Hf3ScZr2 [P-62m] / r²SCAN / states at Fermi level with spin-orbit coupling 0.60 per eV per atom / cohesive energy with spin-orbit coupling 5.55 eV/atom